Simulation summary

When trigonal Si30BC28N (#143) is calculated with DFT-r2SCAN, the unit cell volume is 622.2 Å³ and the number of atoms in the cell is 60.